Simulation summary

Mo₃Cr₃K₂Se₆ in P6̄, no. 174 by r2SCAN meta-GGA => magnetic moment 0.00 μB per formula unit
Be₁₅Co₈Hf₆ in Fm3̄m, no. 225 by r2SCAN meta-GGA => magnetic moment 4.26 μB per formula unit
LiFeF6 in P42nm by r²SCAN+U => magnetic moment 3.00 μB per formula unit
FeSb2O4 in P42/mbc by r²SCAN+rVV10 (remark: in its own antiferromagnetic order) => magnetic moment 0.00 μB per formula unit
Mn₂CaSbN in Cmcm, no. 63 by r2SCAN meta-GGA => magnetic moment 0.00 μB per formula unit
RhCo2 in P-3m1 by DFT (PBE) => magnetic moment 4.07 μB per formula unit
YSeF in Pnma, no. 62 by r2SCAN meta-GGA => magnetic moment 0.00 μB per formula unit
KPtVO4 in C2/m by r²SCAN+rVV10 => magnetic moment 0.00 μB per formula unit
VSbS₃ in R3̄, no. 148 by r²SCAN+rVV10 (remark: the magnetic order is undecided) => magnetic moment 2.0 μB per formula unit
RhY₂CaO₆ in P2₁/c, no. 14 by r2SCAN meta-GGA => magnetic moment 1.0 μB per formula unit
Al₂ZnRu₂ in I4mm, no. 107 by r2SCAN meta-GGA (remark: the magnetic order is undecided) => magnetic moment 0.47 μB per formula unit
K₂Mn(SO₄)₂·2H₂O in P1̄, no. 2 by revPBE+D3 (remark: D3 may have made this false; in its own antiferromagnetic order) => magnetic moment 0.00 μB per formula unit
MoTiCa₂O₆ in I4/m, no. 87 by rSCAN (remark: doubtful; another spin order may be lower) => magnetic moment 1.97 μB per formula unit
K2Te in Fm-3m by r²SCANh => magnetic moment 0.00 μB per formula unit
PtLi₂As in F4̄3m, no. 216 by r2SCAN meta-GGA => magnetic moment 0.00 μB per formula unit
artroeite (PbAlO₂H₂F₃) by r²SCAN+rVV10 => magnetic moment 0.00 μB per formula unit
NiLi₄N₂ in Cm, no. 8 by r2SCAN meta-GGA => magnetic moment 2.00 μB per formula unit
Ni₁₂MnHf₃ in P4/mmm, no. 123 by r2SCAN meta-GGA => magnetic moment 5.52 μB per formula unit
GaCo₂YO₅ in P6₃/mmc, no. 194 by r2SCAN meta-GGA => magnetic moment 0.00 μB per formula unit
CrTi₂N₃ in I4/mmm, no. 139 by DFT-LDA (remark: other calculations of this phase find no net moment) => magnetic moment 2.06 μB per formula unit
KTl2PdF6 in P21/c by r2SCAN meta-GGA => magnetic moment 0.00 μB per formula unit
GeS₂O₈ in C2/c, no. 15 by r²SCAN+rVV10 => magnetic moment 0.00 μB per formula unit
ZrTiN₂ in P6̄m2, no. 187 by r2SCAN meta-GGA (remark: another spin order may be lower) => magnetic moment 0.71 μB per formula unit
Sn₂Al₇GeSiSb₇ in P3m1, no. 156 by r²SCAN+rVV10 => magnetic moment 0.00 μB per formula unit
half-Heusler IrZrAs by r2SCAN meta-GGA => magnetic moment 0.00 μB per formula unit
V6RhAu in Pm-3 by r2SCAN meta-GGA => magnetic moment 0.00 μB per formula unit
Bi₃InZn₃ in C222, no. 21 by r²SCAN+rVV10 => magnetic moment 0.00 μB per formula unit
Mg2In2S5 in P-3m1 by optB86b-vdW => magnetic moment 0.00 μB per formula unit
NaFeS2 in I-42d by DFT (PBEsol) => magnetic moment 0.00 μB per formula unit
Nb₃Hf₅ in Im3̄m, no. 229 by r2SCAN meta-GGA => magnetic moment 0.00 μB per formula unit
NiZnY₂Se₅ in P1, no. 1 by r²SCAN+rVV10 => magnetic moment 0.03 μB per formula unit
Re₂Cr₃InSe₈ in R3̄m, no. 166 by r2SCAN meta-GGA => magnetic moment 0.00 μB per formula unit